DFT results

When B1 InN is calculated with RPBE, the cell volume V is 106.1 Å³, the number of atoms in the cell is 8 and the volume per atom is 13.26 Å³.
We ran r2SCAN on Cd4HgZnSe3Te3 (Cm) and found that its volume of the unit cell is 743.9 Å³, its number of atoms in the cell is 24 and its volume per atom is 31.00 Å³.
We ran PBEsol on cubic PtPdY<sub>2</sub> (No. 225) and found that its unit cell volume is 329.9 Å³ and its number of formula units Z is 4.
We ran r2SCAN+rVV10 on tetragonal GaInAg<sub>2</sub>Te<sub>4</sub> (No. 82) and found that its unit cell volume (16 atoms) is 508.3 Å³ and its volume per atom is 31.77 Å³.